formula; space group; method; result
CoBe4Si; P-6m2, #187; DFT (r2SCAN); "cell volume V (12 atoms) 102.1 Å³; volume per atom 8.510 Å³"
Mn3Al9Si; P63/mmc; DFT (r2SCAN); "unit cell volume 371.0 Å³; number of formula units Z 2"
Hf2ZnN; P6_3/mmc, #194; DFT (r2SCAN); unit cell volume (8 atoms) 124.2 Å³
BaPdBiO6; P312; DFT (PBEsol); "volume of the unit cell 144.4 Å³; number of atoms in the cell 9"
Ti; Im-3m, #229; PET-OMat-S (machine-learned potential); "unit cell volume 34.48 Å³; number of atoms in the cell 2"
AuZn; P63/mmc; DFT (PBEsol); volume of the conventional unit cell (4 atoms) 72.28 Å³
Pd5Se; Cmmm, #65; DFT (r2SCAN); "volume of the unit cell 184.1 Å³; number of atoms in the cell 12; volume per atom 15.34 Å³"
Zr2Fe3Al; P6_3/mmc, #194; DFT (r2SCAN); "volume of the unit cell 183.4 Å³; number of formula units Z 2"
InAl2As3; P3m1, #156; WC; "conventional cell volume 146.7 Å³; number of atoms in the cell 6; volume per atom 24.45 Å³"
CoNi3Si8; Pmmm, #47; DFT (r2SCAN); "volume of the unit cell (12 atoms) 152.8 Å³; volume per atom 12.73 Å³"
Ca2SnSe2S2; Pbam, #55; HISS; "unit cell volume 340.1 Å³; number of atoms in the cell 14"
Li2BaSrBi2; C2/m; DFT (PBEsol); cell volume (12 atoms) 362.4 Å³
MoCu; Pmma, #51; PET-OMAD-S (machine-learned potential); unit cell volume (Z = 2) 53.63 Å³
ZnAl6; Cmcm, #63; DFT (r2SCAN); volume of the conventional unit cell (Z = 4) 460.3 Å³
NbVO5; Pnma; r2SCAN+rVV10; "conventional cell volume 458.6 Å³; number of formula units Z 4"
CsI2F; P4/mmm, #123; r2SCAN+rVV10; volume of the unit cell (4 atoms) 148.4 Å³
Ba16Pt3Au5; Cm, #8; DFT (r2SCAN); unit-cell volume (Z = 2) 2301 Å³
CoBe3B2; P6/mmm, #191; DFT (r2SCAN); cell volume (Z = 1) 43.32 Å³
CuCoPtS4; Imma, #74; DFT (r2SCAN); "unit cell volume 457.8 Å³; number of formula units Z 4; volume per atom 16.35 Å³"
Ir5Rh4; I4/mmm, #139; PET-MAD-S 1.6 (machine-learned potential); "unit cell volume 252.3 Å³; number of formula units Z 2"
wurtzite InSb; P6_3mc, #186; DFT (PBEsol); "volume of the unit cell 138.7 Å³; number of atoms in the cell 4; volume per atom 34.67 Å³"
NaBiO3; R3c, #161; MACE-MPA-0+D3(BJ) (machine-learned potential); "cell volume (hexagonal axes) 402.7 Å³; number of formula units Z 6"
In3GaAs2Sb2; Amm2, #38; GAM; "unit cell volume 529.0 Å³; number of formula units Z 2"
Ag2LiSbTe4; I-42m; DFT (r2SCAN); volume of the unit cell (Z = 2) 532.0 Å³